{"formula": "PbMnO(BO3)", "sg": "Pnma", "xc": "DFT-HSE06", "theoretical least direct gap [eV]": 2.61}
{"formula": "K2H7P3O9", "sg": "P-1", "xc": "DFT-r2SCAN", "mean electron mass [m_e]": 3.70}
{"formula": "AgZn2I5", "sg": "P1", "xc": "DFT-r2SCAN", "lowest optical phonon at the zone centre (negative if imaginary) [cm⁻¹]": 17.21, "mean electronic relative permittivity": 4.135, "long-wavelength refractive index (mean over directions)": 2.034}
{"formula": "MnNi3Ga2", "sg": "P-3m1", "xc": "r²SCAN+rVV10", "energy of formation [eV/atom]": -0.39}
{"formula": "Fe2NiPt6", "sg": "Fmmm", "xc": "DFT-r2SCAN", "energy of formation [eV/atom]": -0.29}
{"formula": "LaNi2C4", "sg": "I41/amd", "xc": "DFT-r2SCAN", "density [g/cm³]": 6.411, "mean distance to the nearest neighbour [Å]": 1.916, "lattice constant a [Å]": 5.031, "lattice constant c [Å]": 12.46, "mean distance from the C site to its 2 nearest neighbours [Å]": 1.651}
{"formula": "Y2AgSb4", "sg": "P-4m2", "xc": "r²SCAN+rVV10", "plasma frequency [eV]": 5.25, "rms Fermi velocity [×10⁵ m/s]": 8.50, "resistivity times mean free path [×10⁻¹⁶ Ω m²]": 16.9, "lowest plasma frequency [eV]": 2.81, "highest plasma frequency [eV]": 6.11, "resistivity times mean free path along best axis [×10⁻¹⁶ Ω m²]": 13.1}
{"formula": "Cr4PuSe8", "sg": "R-3m", "xc": "DFT-r2SCAN", "band centre from the Fermi level (filled shells, Se 4p) [eV]": -2.77}
{"formula": "VCo3B8", "sg": "Pm", "xc": "a learned potential, on a structure that the potential relaxed and DFT didn't", "volume by a learned potential, on a structure that it relaxed and DFT didn't [Å³ per atom]": 7.51, "formation energy by a learned potential, on a structure that it relaxed and DFT didn't [eV per atom]": -0.100, "energy above rivals by a learned potential, on a structure that it relaxed and DFT didn't [meV per atom]": 265}
{"formula": "HfO2", "sg": "Pca21", "case": "Mg_Hf-Ti_Hf complex", "xc": "DFT-r2SCAN", "metastable transition level above valence band (-1/-2) [eV]": 0.41}
{"formula": "ordered Mg0.2Cd0.8S0.4Se0.6", "sg": "R3m", "xc": "BLYP", "volume [Å³/atom]": 29.3}
{"formula": "HfPb2", "sg": "Cmcm", "xc": "DFT-PBEsol", "volume [Å³/atom]": 24.4}
{"formula": "GaN", "case": "Cd_Ga-V_Ga complex", "xc": "DFT-r2SCAN", "remark": "Cd_Ga–v_Ga can rearrange into a lower defect", "binding energy (positive if they attract) (Cd_Ga(-1) + v_Ga(-1) → Cd_Ga–v_Ga(-2)) [eV]": -0.25, "binding energy (positive if they attract) (Cd_Ga(-1) + v_Ga(-2) → Cd_Ga–v_Ga(-3)) [eV]": -0.56}
{"formula": "EuGe2", "sg": "Cmmm", "xc": "DFT-r2SCAN", "largest spin moment within a sphere [μB]": 6.79}
{"formula": "Sr3Ga3Ge2SbO14", "sg": "P321", "case": "+3% biaxial strain in the (0001) plane, other dimensions held", "xc": "r²SCAN+D3(BJ)", "energy relative to the unstrained cell [meV/atom]": 16.46, "mean in-plane stress, positive in tension [GPa]": 6.146}
{"formula": "rutile GeO2", "sg": "P42/mnm", "case": "vacancy of Ge next to a vacancy of O", "xc": "DFT-r2SCAN", "remark": "v_Ge–v_O can rearrange into a lower defect", "transition level above valence band (-1/-2) [eV]": 0.77}